DFT results

r2SCAN predicts that rhombohedral NaDyS2 (R-3m, rhombohedral) (at 600 K) has a median group velocity of heat-carrying phonons along the direction of highest thermal conductivity of 1.7 km/s and a κ-weighted median phonon lifetime for transport along the most conductive direction of 3.7 ps.
r2SCAN gives the 119Sn nuclear gamma resonance (NGR) spectrum of rhombohedral In4Sn3 (R-3m, rhombohedral) an average isomer shift relative to CaSnO3 or SnO2 of 2.35 mm/s.
r2SCAN+rVV10 predicts that tetragonal SrMgBi2 (I4/mmm, tetragonal) has an imaginary part of the interband dielectric function at 3 eV of 17 and an imaginary part of the interband dielectric function at 5 eV of 8.1.
r2SCAN+rVV10 predicts that monoclinic LaSn3S6 (P2_1/m, monoclinic) has an average QTAIM charge of La of 1.90 e, an average QTAIM charge of Sn of 1.36 e and an average QTAIM charge of S of -1.00 e.
r2SCAN+rVV10 gives trigonal WMo2Te2S4 (P3m1, trigonal) an imaginary part of the interband dielectric function at 3 eV of 12 and an imaginary part of the interband dielectric function at 5 eV of 13.
r2SCAN+rVV10 with HSE06 band edges predicts that Nb on Ti's site in TiS2 (R-3m) has an unpaired-spin count for q = +1 of 0.00 and an unpaired-spin count for q = 0 of 1.
r2SCAN gives cubic Y6In2O (Fm-3m, cubic) an electron population outside the atomic regions per formula unit of 0.45.
r2SCAN predicts that tetragonal Ba2AgAu3Ge4 (P-4m2, tetragonal) (remark: metallic, and in good metals electrons carry most of the heat) has a Pugh's ratio B/G of 2.26, a longitudinal wave velocity of 3.54 km/s, a transverse sound velocity of 1.87 km/s, an average acoustic velocity of 2.09 km/s, a Debye characteristic temperature of 219 K and a minimum lattice thermal conductivity of 0.50 W/(m·K).